First-principles data

r²SCAN gives RbLiGd2S4 (Cmcm) an energy above the hull (EAH) of 0.0 meV atom⁻¹, an E_coh of 4.87 eV/atom and a D_calc of 4.52 g/cm³.
r²SCAN gives MgCuP (#186) an energy above the hull (EAH) of 48 meV atom⁻¹, an E_coh of 3.46 eV/atom and a D_calc of 4.43 g/cm³.
r²SCAN predicts that Ra2Nb2O7 (Cmc21) has an energy above the hull (EAH) of 14 meV atom⁻¹, an E_coh of 6.34 eV/atom, a D_calc of 7.06 g/cm³ and an E_form (SOC) of -3.098 eV/atom.
r²SCAN gives GaPuF₆ (#166) an energy above the hull (EAH) of 93 meV atom⁻¹, an E_coh of 4.87 eV/atom and a D_calc of 4.89 g/cm³.
r²SCAN predicts that TlTaWO₆ (#46) has an energy above the hull (EAH) of 0.0 meV atom⁻¹, an E_coh of 6.35 eV/atom, a D_calc of 7.82 g/cm³ and an E_form (SOC) of -2.425 eV/atom.
r²SCAN+rVV10 gives CsAgYCl5 (C2/c) an energy above the hull (EAH) of 59 meV atom⁻¹, an E_coh of 3.96 eV/atom and a D_calc of 3.38 g/cm³.
r²SCAN predicts that TlTa(PO4)2 (C2/m) has an energy above the hull (EAH) of 0.0 meV atom⁻¹, an E_coh of 5.77 eV/atom, a D_calc of 5.05 g/cm³ and an E_form (SOC) of -2.456 eV/atom.
r²SCAN+rVV10 predicts that CsBiP₂S₆ (#4) has an energy above the hull (EAH) of 0.0 meV atom⁻¹, an E_coh of 3.54 eV/atom, a D_calc of 3.76 g/cm³ and an E_form (SOC) of -0.619 eV/atom.
r²SCAN predicts that Ba2YOsO6 (Fm-3m) has an energy above the hull (EAH) of 0.0 meV atom⁻¹, an E_coh of 6.11 eV/atom, a D_calc of 7.36 g/cm³ and an E_form (SOC) of -2.777 eV/atom.
r²SCAN gives Sc₂N (#166) an energy above the hull (EAH) of 49 meV atom⁻¹, an E_coh of 5.70 eV/atom and a D_calc of 3.60 g/cm³.
r²SCAN+U gives cubic double perovskite Sr₂NiIrO₆ an energy above the hull (EAH) of 8 meV atom⁻¹, a D_calc of 7.11 g/cm³ and an E_form (SOC) of -2.011 eV/atom.
r²SCAN+U gives ZnFeSnO₄ (#91) an energy above the hull (EAH) of 19 meV atom⁻¹, a D_calc of 6.07 g/cm³ and an E_form (SOC) of -1.722 eV/atom.
r²SCAN+U+rVV10 gives NaTlFeBr₅ (#15) an energy above the hull (EAH) of 63 meV atom⁻¹, a D_calc of 4.29 g/cm³ and an E_form (SOC) of -0.948 eV/atom.
r²SCAN+rVV10 gives PmPaSe₄ (#12) (remark: 4f levels left out) an energy above the hull (EAH) of 53 meV atom⁻¹ and a D_calc of 6.15 g/cm³.
r²SCAN+rVV10 predicts that Al₂RhC₄O₄Cl₇ (#2) has an energy above the hull (EAH) of 217 meV atom⁻¹, an E_coh of 4.80 eV/atom and a D_calc of 2.19 g/cm³.
r²SCAN predicts that La₇Pt₂S₂ (#44) has an energy above the hull (EAH) of 138 meV atom⁻¹, an E_coh of 5.33 eV/atom, a D_calc of 7.54 g/cm³ and an E_form (SOC) of -1.252 eV/atom.